DFT results

When ZrTiMoPd (space group F-43m) is calculated with SevenNet-0 (machine-learned potential), the isotropic shear modulus μ (Hill approximation) is 15.51 GPa, the Hill-averaged Young's modulus is 45.07 GPa, the c11 is 183.9 GPa, the c12 is 147.8 GPa, the c44 is 14.03 GPa and the Poisson's ratio (Voigt–Reuss–Hill average) is 0.453.

When Hf2NiSi2 (space group C2/m) (-1.2% isotropic strain within the (001) plane) is calculated with HSE, the mean atomic volume is 15.3 Å3/atom.

When K6InSn2 (space group R-3m) is calculated with r²SCAN, the real part of the dielectric constant at a wavelength of 633 nm is 2.8 and the optical dielectric constant (imaginary part, 633 nm) is 6.3.

We ran rVV10 on manganese perrhenate (MnRe2O8) (space group P-3m1) (+1.5% isotropic strain within the (0001) plane) (remark: not the ground state) and found that its largest local magnetic moment (spin contribution) is 4.179 μB, its E_strain is 1.235 meV/atom and its average in-plane normal stress (+ tensile, − compressive) is 0.798 GPa.

When cobalt(II) pyrovanadate (Co2V2O7) (space group P21/c) is calculated with Boltzmann equation in r2SCAN+U (remark: without scattering by spins), the ratio of κph along the most conductive direction to that along the least conductive (300 K, Boltzmann equation, r²SCAN+U) is 1.22, the r2SCAN+U phonon thermal conductivity at room temperature in the direction of poorest heat conduction is 5.00 W/m-K and the r2SCAN+U BTE lattice thermal conductivity κ_lat at room temperature, averaged over x, y and z is 5.64 W/m-K.

When La8Cu8MnO17 (space group P3m1) is calculated with r2SCAN+U, the bulk modulus K is 105 GPa.

When FrUF6 (space group R-3) is calculated with HSE, the calculated Eg (direct) is 4.34 eV.

We ran HSE on Ce8TiS17 (space group C2/m) and found that its magnitude of the largest Ce magnetic moment within atomic spheres is 0.81 μB and its magnitude of the largest S magnetic moment within atomic spheres is 0.14 μB.

We ran r²SCAN on Bi2TiO5 (space group Cmc21) and found that its minimum optical phonon frequency ω_min at the Γ point (imaginary modes negative) is 59.03 cm^-1.

When TlAsSe2 (space group P21/c) is calculated with HSE (remark: it relaxed far from the starting structure), the ΔHf is -0.26 eV atom⁻¹.

When LiRhGeO4 (space group Imma) is calculated with r²SCAN, the effective mass of electrons is 0.84 m_0.

We ran r²SCAN on VZn (space group Cmme) and found that its imaginary part of the interband dielectric function at 0.5 eV is 64, its imaginary part of the interband dielectric function at 0.75 eV is 51, its imaginary part of the interband dielectric function at 1 eV is 26, its imaginary part of the interband dielectric function at 1.25 eV is 24, its imaginary part of the interband dielectric function at 1.5 eV is 34 and its imaginary part of the interband dielectric function at 2 eV is 23.

We ran HSE on LaYScAlO6 (space group P21) and found that its calculated Eg (direct) is 6.28 eV, its crystal density is 5.65 g/cc and its energy relative to competing phases is 46 meV/atom.

We ran r²SCAN on Fr2ScInCl6 (space group Fm-3m) and found that its cell parameter a is 11.04 Å.

We ran PET-OMAD-S (machine-learned potential) on ordered Mg0.2Cd0.8S0.2Se0.8 (space group Imm2) and found that its minimum optical phonon frequency ω_min at the Γ point (imaginary modes negative) is 34.20 cm^-1, its average lattice thermal conductivity at room temperature is 5.032 W/m-K and its direction-averaged lattice contribution to the thermal conductivity at room temperature with every element isotopically pure is 5.112 W/m-K.

When Y5ScN6 (space group C2/m) is calculated with r²SCAN, the highest longitudinal-optic (LO) polar mode frequency is 575 cm^-1.

When fluorite-type lanthanum dihydride is calculated with DFT-LDA, the average DOS within approximately ±0.2 eV of the Fermi level is 0.314 states/eV per atom and the mean Fermi velocity ⟨vF⟩ is 5.117 10⁵ m/s.

We ran r²SCAN on AlZn2SbSO5 (space group P1) (remark: without LO-TO splitting) and found that its highest optical phonon frequency at Γ is 702 cm^-1.

We ran optPBE-vdW on Ta2WNb2C5 (space group P3m1) and found that its average DOS within approximately ±0.2 eV of the Fermi level is 0.689 states/eV per atom.

When Ca5Sn3 (space group I4/mcm) is calculated with r²SCAN, the elastic shear modulus is 25.2 GPa, the Young's modulus E is 60.8 GPa, the Poisson's ratio ν is 0.21, the crystal density is 3.61 g/cc, the bulk modulus B is 33.9 GPa and the elastic anisotropy (universal index) is 0.46.

We ran r²SCAN on AgZr4S8 (space group R-3m) and found that its L* value is 64, its CIE 1976 a* coordinate is -3, its color parameter b* is 0.00 and its C*ab is 3.

We ran r2SCAN+rVV10 on LuPS4 (space group P-1) and found that its in-plane electron effective mass is 0.68 m_0, its density of states effective mass for electrons is 1.5 m_0, its effective density of states in the conduction band at room temperature is 4.8e+19 cm⁻³, its ΔE to next CB is 0.59 eV, its mh is 1.7 m_0 and its in-plane mh* is 1.7 m_0.

We ran r²SCAN on Y3Pd4Sn (space group Pm) and found that its real part of the dielectric constant at a wavelength of 633 nm is -3.9 and its optical dielectric constant (imaginary part, 633 nm) is 16.

We ran r2SCAN+rVV10 on melt-quenched amorphous Sb0.36Te0.42Se0.22 (remark: a learned potential made the glass) and found that its volumetric mass density is 5.61 g/cc.

We ran r²SCAN on NbRh2 (space group Pnma) and found that its mean atomic volume is 15.0 Å3/atom.

We ran strained cells' levels (r2SCAN, without spin-orbit coupling) on B1 lead monotelluride and found that its valence-band deformation potential is 2.8 eV.

When TlLa2IO8 (space group C2/m) is calculated with r²SCAN, the effective mass of electrons is 0.60 m_0.

We ran r2SCAN + SOC on hole transport in BaYGaS4 (space group P21/m) and found that its maximum PF/τ at room temperature is 11 ×10¹⁰ W/(m K² s), its maximum PF/τ at 600 K is 21 ×10¹⁰ W/(m K² s) and its maximum PF/τ at 900 K is 28 ×10¹⁰ W/(m K² s).

We ran r²SCAN on La2CuZn (space group Fm-3m) and found that its 400–700 nm absorption cross section per volume of a sphere in water in the small-particle limit is 21 μm²/μm³ and its 700–1350 nm absorption cross section per volume of a sphere in water in the small-particle limit is 6.3 μm²/μm³.

We ran DFT-LDA on TiFe4In (space group F-43m) (+2.4% isotropic strain within the (111) plane) (remark: doubtful) and found that its average DOS within approximately ±0.2 eV of the Fermi level is 0.774 states/eV per atom, its spin polarisation near the Fermi level is -5.55 %, its largest local magnetic moment (spin contribution) is 1.644 μB, its magneto-crystalline anisotropy energy per atom (positive values indicate an easy axis) is -0.001 meV/atom, its volumetric magnetocrystalline anisotropy Kmc (positive for easy axis, negative for easy plane) is -0.019 MJ/m³ and its orbital part of the moment on the most strongly magnetic element is 0.044 μB.

We ran AMSET, without screening, in r2SCAN with spin-orbit coupling on stannite Cu2CdSiTe4 (space group I-42m) (temperature: 600, carriers: electrons, doping: 19) and found that its AMSET thermopower at n = 10¹⁹ cm⁻³ and T = 600 K is -282 μV K⁻¹.

We ran r2SCAN+rVV10 on Cs2TaNiS4 (space group Fddd) and found that its shortest Ni–S bond length is 2.28 Å, its shortest Ta–S bond length is 2.29 Å and its shortest Cs–S bond length is 3.56 Å.